Crystal & Symmetry & Functional & Total magnetic moment [μB/formula unit] \\
\hline
Mg2InSbN4 & Pmn21 & HSE06 hybrid DFT & 0.00 \\
CoPt5 & P4/mmm & r²SCAN+SOC & 3.21 \\
Bi2CoTcO6 & P21/c & r2SCAN meta-GGA & 0.00 \\
TiF3 & C2/c & r²SCAN+U+rVV10 & 1.0 \\